DFT results

DFT-HSE06 gives AuAl (space group Pnma) a lowest q = 0 optical phonon frequency ν_opt (minus sign if imaginary) of 42.42 cm-1.
DFT-r2SCAN gives Ga3ZnMg (space group P21/m) an imaginary part of the interband dielectric function at 3 eV of 11 and an imaginary part of the interband dielectric function at 5 eV of 2.2.
DFT-r2SCAN predicts that Pt3Sr3Ge (space group C2/m) has a free-carrier plasma frequency of 2.80 eV, a v_F,rms of 4.59 ×10⁵ m/s, a resistivity–mean free path product (ρλ) of 30.6 ×10⁻¹⁶ Ω m², an ω_p,min of 2.02 eV, a plasma frequency along the direction where it is highest of 3.57 eV and a ρ_0λ along the best axis of 20.7 ×10⁻¹⁶ Ω m².
DFT-r2SCAN gives Zn3Yb2Ge3 (space group C2/m) a ⟨V_Bader⟩(Yb) of 16.3 Å^3, a ⟨V_Bader⟩(Zn) of 15.9 Å^3 and a ⟨V_Bader⟩(Ge) of 24.4 Å^3.
r²SCAN with HSE06 band edges predicts that WC in contact with AlGaN2(000-1) (remark: this method failed its lab check) has an electron Schottky barrier of 1.47 eV and a hole Schottky barrier of 2.71 eV.
DFT-r2SCAN gives IrVTi2 (space group P42/mmc) a bulk modulus B_0 of 199 GPa.
r²SCAN+U predicts that Th2Ce3O9 (space group Cm) has a density of states at the Fermi level of 0.73 per eV per atom.
r²SCAN+rVV10 gives CHN5O3 (space group Cc) a CBM effective mass of 14.00 m_e.
r²SCAN+U predicts that HgPuO4 (space group P21/c) has a μ_0M of 0.23 T.
r²SCAN+U gives NpInFeO6 (space group P42nm) a magnitude of the Fe spin magnetic moment with spin-orbit coupling of 4.01 μ_B, a magnitude of the Np spin magnetic moment with spin-orbit coupling of 1.04 μ_B and a net spin magnetic moment including spin–orbit interaction of 5.94 μB per formula unit.
r²SCAN+rVV10 predicts that ZnO(10−10) (wurtzite structure) with an In(101) overlayer (remark: this method failed a lab check: a work of adhesion's change between two substrates) has a separation work of 1.05 J/m2, a min(W_sep, 2γ_metal) of 1.03 J/m2 and an angle of contact of 0 deg.
DFT-r2SCAN gives Zn6TiMg5 (space group Cmmm) a main component V_zz of the EFG tensor at Ti of 1.64 ×10²¹ V/m², an EFG asymmetry parameter η at the Ti site of 0.78, a Ti quadrupolar coupling constant C_Q (absolute value) of 9.79 MHz and a highest nuclear quadrupole resonance frequency of titanium of 1.96 MHz.
DFT (LDA) predicts that Ti2HfN (space group Cmmm) has an atomic volume of 14.1 A^3/atom.
DFT-r2SCAN gives In2Au2Sc (space group Pmmn) an atomic volume of 21.7 A^3/atom.
PET-OMat-S (machine-learned potential) gives ZnIr2V (space group P4/mmm) (-1% biaxial strain in the (001) plane) (remark: without LO-TO splitting) a highest-frequency Γ mode without LO–TO splitting of 269 cm-1.
vdW-DF3-opt1 gives AlB2 (space group P6/mmm) a lowest q = 0 optical phonon frequency ν_opt (minus sign if imaginary) of 283.1 cm-1.
r²SCAN+U+rVV10 predicts that Fe2MgKCl8 (space group C2/m) has an orbital-resolved DOS at E_F for Fe 3d (eV⁻¹ per Fe atom) of 3.59 and an orbital-resolved DOS at E_F for Cl 3p (eV⁻¹ per Cl atom) of 0.19.
r²SCAN+rVV10 with HSE06 band edges gives an AlSb(111)B (F-43m)/Li2O(111) (Fm-3m) junction a valence band lineup (AlSb measured from Li2O) of 2.13 eV and a conduction band lineup (AlSb measured from Li2O) of -2.98 eV.
PBEsol+DMFT at 600 K with a fixed double counting predicts that CuNi2Co (space group P4/mmm) (double counting: fixed, kelvin: 600) has a magnetic-ion contribution to the states at the poorer edge of the DMFT gap (0 if there is no gap or a wide band sets it) of 0.00 % and a DMFT average long-lived local moment per Co atom of 1.50 μ_B.
r²SCAN and r²SCAN+rVV10 gives Au2BaGeS4 (space group I222) a max. EO coefficient r_ij of 5.68 pm/V, a largest EO figure of merit n³r of 81.1 pm/V and a maximum n³r/ε with ε along the applied field of 6.47 pm/V.
r²SCAN+rVV10 predicts that Bi2Sr2RbCs (space group P4mm) has a CBM effective mass of 0.20 m_e.
DFT-PBEsol gives Pt3Ni4 (space group Imm2) a net spin moment of 0.53 μ_B/atom.
r²SCAN+rVV10 predicts that Ni2TaTe3 (space group P21/m) has a C11 of 39.2 GPa, a C12 of 26.6 GPa, a C13 of 24.1 GPa, a C22 of 93.6 GPa, a C23 of 33.1 GPa and a C33 of 98.1 GPa.
DFT-r2SCAN predicts that Sr6RhPd2 (space group P21/c) has an orbital-resolved DOS at E_F for Sr 4d (eV⁻¹ per Sr atom) of 0.55, an orbital-resolved DOS at E_F for Rh 4d (eV⁻¹ per Rh atom) of 0.14 and an orbital-resolved DOS at E_F for Pd 4d (eV⁻¹ per Pd atom) of 0.083.
DFT-HSE06 predicts that Ga3NSb2 (space group P3m1) has an electronic DOS in a window of about ±0.4 eV centered on the Fermi energy of 0.139 states/eV per atom.
HSE06+SOC predicts that electrons in NaHg2O2I (space group P6222) has a highest power factor normalised by the relaxation time at 300 K of 3.0 ×10¹⁰ W/(m K² s), a highest power factor normalised by the relaxation time at 600 K of 8.5 ×10¹⁰ W/(m K² s) and a highest power factor normalised by the relaxation time at 900 K of 15 ×10¹⁰ W/(m K² s).
r²SCAN+rVV10 shifted to the HSE06 gap gives CsCe2CuSeS3 (space group Cmcm) a n_∞ of 2.28, an optical permittivity ε_opt of 5.22, a n at 589 nm of 2.41, a Δn (long-wavelength limit) of 0.101, a Δn(589 nm) of 0.136 and a direct absorption onset at α = 1 μm⁻¹ of 2.55 eV.
DFT-r2SCAN gives MoMnIr2 (space group P4/mmm) an atomic volume of 14.1 A^3/atom.
DFT-r2SCAN gives MgGe(BO3)2 (space group R-3) a m_n* parallel to the (001) plane of 0.77 m_e and an electron effective mass along c of 5.0 m_e.
a dielectric-dependent hybrid+SOC gives the PbZrO3–KTaO3 heterointerface on a (001) Sr0.5Pb0.5Hf0.5Sn0.5O3 substrate (remark: this method failed a lab check: barrier for electrons) a conduction band lineup (KTaO3 measured from PbZrO3) of -0.689 eV.
r²SCAN+rVV10 predicts that Ba3GeO (space group Imma) has an electron mass parallel to the b-axis of 0.23 m_e, a m_e*[100] of 0.44 m_e and an electron effective mass along c of 0.55 m_e.
DFT-r2SCAN gives Ir3FeZr8 (space group C222) an average QTAIM charge of Zr of 1.10 e, an average QTAIM charge of Fe of -1.55 e and an average QTAIM charge of Ir of -2.43 e.